| formula | space group | case | functional | remark | result |
|---|---|---|---|---|---|
| Y2FeO5 | Pnma | - | HSE | - | calculated energy gap 0.7 eV |
| Hf2SnSe3Te3 | P3m1 | - | r2SCAN+rVV10 | doubtful: it includes the strain energy of another functional's geometry | formation energy from the elements -1.0 eV/atom |
| LaAlIrO6 | P-31c | at 600 K | r²SCAN | - | κ_L,a 2.7 W/m-K; LTC along the b-axis 2.7 W/m-K; lattice thermal conductivity κ_l in the c direction 2.2 W/m-K |
| copper germanate (CuGeO3) | R-3 | - | r²SCAN | - | net spin moment 0.0 μ_B/atom |
| Ta2.25Nb0.75B2 | P4/mbm | chemically disordered alloy | r²SCAN | - | V/N 13 Å³/atom |
| YHSSe | P21/m | - | LDA | - | hole effective mass (harmonic mean over directions) 0.496 m_0 |
| HfAl3/6H-SiC(000-1) interface | - | - | r²SCAN | - | γ_int 1.83 J/m2 |
| Nb4MnRu3 | P4/mmm | - | r²SCAN | - | N_4d(E_F) of Nb in states/(eV·Nb atom) 0.79; N_3d(E_F) of Mn in states/(eV·Mn atom) 0.37; N_4d(E_F) of Ru in states/(eV·Ru atom) 0.58 |
| theta-alumina | - | hydrogen-vacancy pair (H_i–V_Al) | HSE | v_Al–H_i(-4) may not be converged; shallow levels aren't counted | min. stable charge state -4 e |
| potassium gallium hydride (KGaH4) | Pnma | strontium replacing potassium, in equilibrium with the phases into which the crystal would decompose | r2SCAN with HSE06 band edges | - | formation energy ΔE_f with the Fermi level at the center of the bandgap -0.14 eV |
| MgCdTe2 | Pmn21 | Te vacancy, site 2a at 0 0.41 0.88, in the growth that favours it most | r2SCAN+rVV10 with HSE06 band edges | further charges may be stable | ΔE_f(q = +2) with the Fermi energy at the VBM 0.04 eV; ΔE_f(q = +1) with the Fermi energy at the VBM 1.45 eV; ΔE_f(q = 0) with the Fermi energy at the VBM 1.95 eV; ΔE_f(q = -1) with the Fermi energy at the VBM 3.93 eV; ΔE_f(q = -2) with the Fermi energy at the VBM 5.89 eV; ΔE_f(q = -3) with the Fermi energy at the VBM 8.98 eV |
| CoIn2IO8 | Cmmm | - | HSE | - | calculated energy gap 2.8 eV |